Calculated properties

mTASK gives C24H16S2 in P2_1/c, no. 14 a calculated band-gap energy of 2.41 eV.
DFT-HSE06 gives the Cu2CdSnTe3S(0 1 0) surface in Cm, no. 8 (CdSnTeS termination above Cu, from the bulk band edges) an E_vac − E_VBM of 5.23 eV.
DFT-r2SCAN gives Zr3TiSb4 in R3 a CIELAB lightness L* of 74, an a* value of 1, a CIELAB yellow-blue coordinate b* of 3 and a CIELAB chroma C* of 3.
DFT-r2SCAN predicts that YFe2 in I4_1/amd, no. 141 has a net magnetization of 0.87 T and a spin polarization at the Fermi level of -64 %. In experiments on YFe2 (phase not stated), the saturation moment per atom is 0.933 μB (4.2 K, crystalline compound).
r²SCAN+U gives β-Mn2V2O7 in C2/m a crystallographic density Dx of 3.84 g/cm³ and a ΔE vs. competing phases of -16 meV/atom. When it is measured, the density is 3.8 g/cm³ (thortveitite type, X-ray).
DFT-r2SCAN gives Zr2Pd2AlBi in I-42d, no. 122 an E_above_hull of 13 meV/atom, an E_coh of 4.96 eV per atom, a crystallographic density Dx of 8.23 g/cm³ and an energy of formation including the spin-orbit interaction of -0.695 eV per atom.
DFT-HSE06 gives a complex of a nitrogen monovacancy and carbon substituting for nitrogen in beta-Si3N4 (remark: C_N–v_N(-4) may not be converged; at or just beyond a band edge in HSE06) a trap level Et − Ev (4−/3−) of 5.89 eV and a trap depth Ec − Et (4−/3−) of -0.12 eV.
DFT-r2SCAN gives Nb4Cr in R-3m (remark: without LO-TO splitting) a highest phonon wavenumber at q = 0 (without LO–TO splitting) of 230 1/cm.